Nb$_{3}$FeB$_{7}$ (Cmcm)
functional: DFT (r2SCAN)
total spin moment per formula unit: 0.00 μB

BPH$_{3}$F$_{5}$ (P1)
functional: r²SCAN+D4
total spin moment per formula unit: 0.00 μB

Hf$_{2}$Mn$_{3}$Ir (R$\bar{3}$m)
functional: DFT (r2SCAN)
remark: not the ground state
total spin moment per formula unit: 7.79 μB

NdTaO4 (P2/c)
functional: DFT (r2SCAN)
remark: 4f moments left out
total spin moment per formula unit: 0.00 μB

MgTi$_{2}$N$_{2}$Cl$_{4}$ (C2/m)
functional: r²SCAN+rVV10
total spin moment per formula unit: 0.00 μB

ErZr$_{2}$Sn (Cmcm)
functional: DFT (r2SCAN)
remark: 4f moments left out
total spin moment per formula unit: 0.00 μB

BaAg$_{2}$VS$_{4}$ (I222)
functional: AM05
total spin moment per formula unit: 1.00 μB

L12 FePt3 (Pm-3m)
functional: r²SCAN+SOC
remark: not the ground state
total spin moment per formula unit: 4.62 μB

YbFe$_{2}$O$_{4}$ (R$\bar{3}$m)
functional: DFT (r2SCAN)
remark: 4f moments left out
total spin moment per formula unit: 9.94 μB

Tl$_{6}$Ge$_{2}$O$_{7}$ (P$\bar{3}$)
functional: DFT (r2SCAN)
total spin moment per formula unit: 0.00 μB

DyHS (P$\bar{6}$m2)
functional: DFT (r2SCAN)
remark: 4f moments left out
total spin moment per formula unit: 0.00 μB

TlInTe (P3m1)
functional: r²SCAN+rVV10
total spin moment per formula unit: 0.00 μB